DFT results

Task: estimate the r2SCAN result for the point defect He$_\text{i}$ in LuRhO$_3$ (Pnma, #62) (remark: in a cell of 20 atoms).
Answer: E$_b$ of one added He atom -1.96 eV and change in cell volume induced by one extra helium atom 5.6 Å³